[DFT (r2SCAN)] AlSc₈C₄ [I4/m]: principal EFG component Vzz at the Al site = 1.52 ×10²¹ V/m², aluminum electric field gradient (EFG) asymmetry parameter = 0.00, magnitude of e²qQ/h at the Al site = 5.37 MHz, highest nuclear quadrupole resonance frequency of aluminum = 1.61 MHz, principal EFG component Vzz at the C site = 0.78 ×10²¹ V/m², carbon electric field gradient (EFG) asymmetry parameter = 0.25
[DFT (r2SCAN)] TaVPd [P4/nmm]: principal EFG component Vzz at the Ta site = 3.80 ×10²¹ V/m², tantalum electric field gradient (EFG) asymmetry parameter = 0.00, magnitude of e²qQ/h at the Ta site = 291 MHz, highest nuclear quadrupole resonance frequency of tantalum = 62.4 MHz, principal EFG component Vzz at the V site = 1.37 ×10²¹ V/m², vanadium electric field gradient (EFG) asymmetry parameter = 0.00
[r2SCAN+rVV10] LiSr2CeTe4 [P2/m]: principal EFG component Vzz at the Li site = 0.019 ×10²¹ V/m², lithium electric field gradient (EFG) asymmetry parameter = 0.37, magnitude of e²qQ/h at the Li site = 0.019 MHz, highest nuclear quadrupole resonance frequency of lithium = 0.010 MHz
[DFT (r2SCAN)] HfTeO₅ [C2/c]: principal EFG component Vzz at the Hf site = -32.5 ×10²¹ V/m², hafnium electric field gradient (EFG) asymmetry parameter = 0.20, magnitude of e²qQ/h at the Hf site = 2646 MHz, highest nuclear quadrupole resonance frequency of hafnium = 565 MHz, principal EFG component Vzz at the Te site = 20.8 ×10²¹ V/m², tellurium electric field gradient (EFG) asymmetry parameter = 0.60
[DFT (r2SCAN)] ZnZrS₃O₁₂ [R3c]: principal EFG component Vzz at the Zn site = 0.32 ×10²¹ V/m², zinc electric field gradient (EFG) asymmetry parameter = 0.00, magnitude of e²qQ/h at the Zn site = 0.938 MHz, highest nuclear quadrupole resonance frequency of zinc = 0.282 MHz, principal EFG component Vzz at the Zr site = 1.48 ×10²¹ V/m², zirconium electric field gradient (EFG) asymmetry parameter = 0.00
[r2SCAN+U+rVV10] V₂RbBr₈ [P1̄]: principal EFG component Vzz at the Rb site = -1.99 ×10²¹ V/m², rubidium electric field gradient (EFG) asymmetry parameter = 0.79, magnitude of e²qQ/h at the Rb site = 6.42 MHz, highest nuclear quadrupole resonance frequency of rubidium = 3.53 MHz
[DFT (r2SCAN)] InCo₄Ti₃ [P4/mmm]: principal EFG component Vzz at the Co site = 1.76 ×10²¹ V/m², cobalt electric field gradient (EFG) asymmetry parameter = 0.61, magnitude of e²qQ/h at the Co site = 17.9 MHz, highest nuclear quadrupole resonance frequency of cobalt = 3.68 MHz, principal EFG component Vzz at the In site = 1.23 ×10²¹ V/m², indium electric field gradient (EFG) asymmetry parameter = 0.00
[r2SCAN+rVV10] ScKCl₄ [Pbcn]: principal EFG component Vzz at the K site = 0.89 ×10²¹ V/m², potassium electric field gradient (EFG) asymmetry parameter = 0.75, magnitude of e²qQ/h at the K site = 1.30 MHz, highest nuclear quadrupole resonance frequency of potassium = 0.706 MHz, principal EFG component Vzz at the Sc site = 1.34 ×10²¹ V/m², scandium electric field gradient (EFG) asymmetry parameter = 0.17
[DFT (r2SCAN)] Ni₃Ca₂ [Immm]: principal EFG component Vzz at the Ca site = -2.71 ×10²¹ V/m², calcium electric field gradient (EFG) asymmetry parameter = 0.56, magnitude of e²qQ/h at the Ca site = 2.68 MHz, highest nuclear quadrupole resonance frequency of calcium = 0.555 MHz
[DFT (r2SCAN)] WLi₄O₅ [P1̄]: principal EFG component Vzz at the W site = -21.3 ×10²¹ V/m², tungsten electric field gradient (EFG) asymmetry parameter = 0.46
[DFT (r2SCAN)] NdCoSb3 [Pbcm]: principal EFG component Vzz at the Co site = 1.80 ×10²¹ V/m², cobalt electric field gradient (EFG) asymmetry parameter = 0.56, magnitude of e²qQ/h at the Co site = 18.2 MHz, highest nuclear quadrupole resonance frequency of cobalt = 3.78 MHz
[r2SCAN+rVV10] Tl2ZnSnBr6 [R-3]: principal EFG component Vzz at the Tl site = 5.76 ×10²¹ V/m², thallium electric field gradient (EFG) asymmetry parameter = 0.00, principal EFG component Vzz at the Zn site = 0.23 ×10²¹ V/m², zinc electric field gradient (EFG) asymmetry parameter = 0.00, magnitude of e²qQ/h at the Zn site = 0.689 MHz, highest nuclear quadrupole resonance frequency of zinc = 0.207 MHz
[DFT (r2SCAN)] VPd₂O₆ [P4₂/mnm]: principal EFG component Vzz at the V site = -6.57 ×10²¹ V/m², vanadium electric field gradient (EFG) asymmetry parameter = 0.88, magnitude of e²qQ/h at the V site = 8.26 MHz, highest nuclear quadrupole resonance frequency of vanadium = 1.62 MHz
[DFT (r2SCAN)] AlInTiZr [P4mm]: principal EFG component Vzz at the Zr site = 3.45 ×10²¹ V/m², zirconium electric field gradient (EFG) asymmetry parameter = 0.00, magnitude of e²qQ/h at the Zr site = 14.7 MHz, highest nuclear quadrupole resonance frequency of zirconium = 4.41 MHz, principal EFG component Vzz at the Ti site = 2.90 ×10²¹ V/m², titanium electric field gradient (EFG) asymmetry parameter = 0.00
[r2SCAN+rVV10] NaRbB₂Cl₈ [R3̄m]: principal EFG component Vzz at the Rb site = 0.78 ×10²¹ V/m², rubidium electric field gradient (EFG) asymmetry parameter = 0.00, magnitude of e²qQ/h at the Rb site = 2.52 MHz, highest nuclear quadrupole resonance frequency of rubidium = 1.26 MHz, principal EFG component Vzz at the Na site = -0.45 ×10²¹ V/m², sodium electric field gradient (EFG) asymmetry parameter = 0.00
[DFT (r2SCAN)] Sr₂TlSbO₆ [P2₁/c]: principal EFG component Vzz at the Tl site = -3.55 ×10²¹ V/m², thallium electric field gradient (EFG) asymmetry parameter = 0.81, principal EFG component Vzz at the Sr site = -5.16 ×10²¹ V/m², strontium electric field gradient (EFG) asymmetry parameter = 0.28, magnitude of e²qQ/h at the Sr site = 38.1 MHz, highest nuclear quadrupole resonance frequency of strontium = 6.31 MHz